DFT results

PBEsol predicts that Mg5Ag3 (I4/mcm) has a unit cell volume of 610.2 Å³ and a number of atoms in the cell of 32.
GFN1-xTB (tight binding) gives B4NP2As (Pm) a unit cell volume of 85.23 Å³ and a number of atoms in the cell of 8.
r2SCAN predicts that Li₂MoTe₃ (lithium molybdenum telluride) (C2/m, #12) has a volume of the conventional unit cell (24 atoms) of 557.0 Å³ and a volume per atom of 23.21 Å³.
r2SCAN predicts that EuLiTeF (P4/nmm, #129) has a volume of the conventional unit cell (Z = 2) of 173.3 Å³.
r2SCAN gives Ti₆InGaN₂ (titanium indium gallium nitride) (Fm3̄m, #225) a cell volume V of 567.1 Å³, a number of formula units Z of 4 and a volume per atom of 14.18 Å³.
PBEsol gives LaY3 (Pm-3m) a unit cell volume of 127.5 Å³, a number of atoms in the cell of 4 and a volume per atom of 31.88 Å³.
HSE06 gives Mg3Y (I4/mmm) a cell volume V (Z = 4) of 400.0 Å³ and a volume per atom of 25.00 Å³.
PBEsol gives BiCuO2 (C2/m) a conventional cell volume of 269.4 Å³, a number of formula units Z of 4 and a volume per atom of 16.84 Å³.
SevenNet-l3i5 (machine-learned potential) predicts that Nb₂Si₃C₅ (I4̄m2, #119) has a unit-cell volume (Z = 2) of 240.9 Å³ and a volume per atom of 12.04 Å³.
vdW-DF-C09 gives AlN (aluminum nitride) a unit-cell volume (Z = 2) of 42.42 Å³ and a volume per atom of 10.60 Å³.
vdW-DF-cx predicts that ScTaNb4S18 (Pm) has a volume of the unit cell (24 atoms) of 442.6 Å³.
r2SCAN+rVV10 gives the Pt-Ti compound PtTi (P2₁3, #198) a unit cell volume of 127.6 Å³ and a number of formula units Z of 4.
PBEsol predicts that Al₂Ga₂P₃As (P3m1, #156) has a unit cell volume of 166.9 Å³ and a number of formula units Z of 1.
r2SCAN+rVV10 predicts that Cs2Na4Co2O5 (P42/mnm) has a unit-cell volume of 426.4 Å³ and a number of formula units Z of 2.
r2SCAN gives SbSI (Pnma, #62) a volume of the unit cell (Z = 4) of 417.0 Å³.
MACE-MPA-0 (machine-learned potential) predicts that CoNiSi₄ (cobalt nickel silicide) (C2/m, #12) has a unit cell volume (24 atoms) of 315.4 Å³.
r2SCAN gives ZnTe (zinc telluride) (P6₃mc, #186) a volume of the conventional unit cell of 226.0 Å³ and a number of formula units Z of 4.
r2SCAN predicts that the Fe-Co-Pt compound Fe₃CoPt₄ (Pmma, #51) has a unit-cell volume of 220.3 Å³ and a number of atoms in the cell of 16.
r2SCAN+D3(BJ) predicts that Pd₄TeSe₃I₈ (Cm, #8) has a volume of the unit cell (32 atoms) of 929.8 Å³.
r2SCAN gives NaPtTaTe₃ (sodium platinum tantalum telluride) (P2₁/m, #11) a volume of the conventional unit cell (12 atoms) of 313.6 Å³ and a volume per atom of 26.13 Å³.
PBEsol predicts that Ni3Cu2 (R-3m) has a unit cell volume (hexagonal axes) of 160.7 Å³ and a number of atoms in the cell of 15.
r2SCAN+rVV10 predicts that Y₃CoAl₃Si₂ (yttrium cobalt aluminum silicide) (P6̄2m, #189) has a unit-cell volume of 167.9 Å³ and a number of formula units Z of 1.
r2SCAN gives Sc₂CSe (R3m, #160) a volume of the unit cell (hexagonal axes) of 256.1 Å³, a number of atoms in the cell of 12 and a volume per atom of 21.34 Å³.
BLYP predicts that cubic BaTiO3 (Pm-3m) has a unit cell volume (Z = 1) of 67.85 Å³ and a volume per atom of 13.57 Å³.